Calculated properties

Crystal	Symmetry	System	Theory	Remark	Result
Cs2NaAgF6	#225	300 K	r2SCAN	-	lattice thermal conductivity 1.4 W/(m K); isotopically pure lattice thermal conductivity 1.4 W/(m K); lattice thermal conductivity in 100 nm grains 1.1 W/(m K); lattice thermal diffusivity 0.66 mm²/s; isochoric heat capacity 2.19 MJ/(m³ K); heat capacity weighted anharmonic linewidth percent of frequency 5.9
CaCoP2O7	#2	300 K	r2SCAN+U	-	lattice thermal conductivity 2.0 W/(m K); isotopically pure lattice thermal conductivity 2.0 W/(m K); lattice thermal conductivity in 100 nm grains 1.8 W/(m K); lattice thermal diffusivity 0.83 mm²/s; isochoric heat capacity 2.40 MJ/(m³ K); heat capacity weighted anharmonic linewidth percent of frequency 3.5
AgCuCdSiS4	#82	300 K	r2SCAN	-	lattice thermal conductivity (a) 1.8 W/(m K); lattice thermal conductivity (b) 1.8 W/(m K); lattice thermal conductivity (c) 1.3 W/(m K)
Ba2Zn2AsPO	#8	300 K	r2SCAN	-	lattice thermal conductivity 2.4 W/(m K); isotopically pure lattice thermal conductivity 2.5 W/(m K); lattice thermal conductivity in 100 nm grains 1.7 W/(m K); lattice thermal diffusivity 1.4 mm²/s; isochoric heat capacity 1.76 MJ/(m³ K); heat capacity weighted anharmonic linewidth percent of frequency 3.1
CdCl2-type CoCl2	R-3m	at 600 K	r2SCAN+U+rVV10	-	lattice thermal conductivity 2.7 W/(m K); isotopically pure lattice thermal conductivity 2.8 W/(m K); lattice thermal conductivity in 100 nm grains 2.4 W/(m K); lattice thermal diffusivity 1.4 mm²/s; isochoric heat capacity 1.95 MJ/(m³ K); heat capacity weighted anharmonic linewidth percent of frequency 7.0
zircon-type ytterbium arsenate	-	300 K	r2SCAN	-	lattice thermal conductivity (a) 8.5 W/(m K); lattice thermal conductivity (b) 8.5 W/(m K); lattice thermal conductivity (c) 10 W/(m K)
Ge2Se3	R-3m	at 600 K	r2SCAN+rVV10	metallic, and in good metals electrons carry most of the heat; the lattice part leaves out scattering by electrons, so may be too high	lattice thermal conductivity (a) 2.0 W/(m K); lattice thermal conductivity (b) 2.0 W/(m K)
Ca2CrSbO6	P21/c	at 600 K	r2SCAN+U	-	lattice thermal conductivity 4.1 W/(m K); isotopically pure lattice thermal conductivity 4.1 W/(m K); lattice thermal conductivity in 100 nm grains 3.3 W/(m K); lattice thermal diffusivity 1.2 mm²/s; isochoric heat capacity 3.35 MJ/(m³ K); heat capacity weighted anharmonic linewidth percent of frequency 3.7